Calculated properties

[r2SCAN+U] Na₂MgMoO₄ in P2/m: VB1–VB2 splitting in the spin channel of the VBM = 0.90 eV
[GW (G₀W₀@r2SCAN)] Mg5SeS4 in I4/mmm: calculated minimum direct band gap = 4.63 eV, quasiparticle renormalization factor Z at the VBM = 0.79, QP renormalization factor Z_CBM = 0.83, calculated SOC-corrected band gap = 4.39 eV, calculated lowest direct bandgap including spin-orbit interaction = 4.54 eV
[DFT-r2SCAN] ZnSnF₄ in C2/c: effective mass of holes at 7° to the bc-plane normal = 1.8 m_0, hole effective mass along the b axis = 2.2 m_0, hole effective mass at 7 degrees from the crystallographic c direction = 12 m_0
[r2SCAN+rVV10 with HSE06 band edges] cubic CdF₂(110)/bixbyite Gd₂O₃(110) (remark: 4f levels left out): valence band lineup (CdF₂ measured from Gd₂O₃) = -2.18 eV, conduction band lineup (CdF₂ measured from Gd₂O₃) = -2.35 eV
[PBEsol+D3(BJ)] BaCd₂(110) slab in Imma, 11.0 Å thick film: mean density of states in a window of roughly ±0.2 eV centred on E_F = 0.837 states/eV per atom
[r2SCAN+U+rVV10 and HSE06] CsNiCl₃ in P6₃/mmc: wavenumber ν̃ of the most intense IR line = 197 cm^-1, integrated molar absorption coefficient of the strongest IR band = 219 km/mol, combined IR intensity of all vibrational modes = 510 km/mol, highest infrared-active longitudinal optical mode frequency = 281 cm^-1
[DFT-r2SCAN] Ca₃Zn₂Sn in Cmmm: ε_1 at 633 nm = -7.1, absorptive part ε_2 of the complex permittivity for 633 nm light = 13
[DFT-r2SCAN] LiSrC3O3N3 in C2/c, at 600 K: 3rd-order/2nd-order force ratio in percent for thermal displacements with classical statistics = 16, four-phonon percentage of the total scattering rate of heat-carrying phonons = 21, percentage contribution of tunneling to thermal conductivity = 41
[PET-MAD-S 1.6 (machine-learned potential)] TaW₅Mo₂ in Pbam, neutral tungsten vacancy defect (site 1 of 3), 32-atom supercell, referenced to the pure elements: E_f = 3.65 eV
[DFT-r2SCAN] Sr₃V₂H₂O₅ in Immm, evaluated at temperature T = 600 K: median free path of the heat carriers = 18 nm, thermal-conductivity-weighted median phonon group velocity = 3.7 km s⁻¹, thermal-conductivity-weighted median phonon lifetime = 3.8 ps
[r2SCAN with HSE06 band edges] Ba₂Ca(BO₃)₂ in C2/m, beryllium at the boron position, at the chemical potential limit most favorable to the defect (remark: further charges may be stable): defect formation energy at the valence band maximum (q = +1) = 1.08 eV, defect formation energy at the valence band maximum (q = 0) = 0.93 eV, defect formation energy at the valence band maximum (q = -1) = 2.50 eV
[DFT-r2SCAN] KTlPtF₆ in P-31c: ΔE(VB1–VB2) = 0.25 eV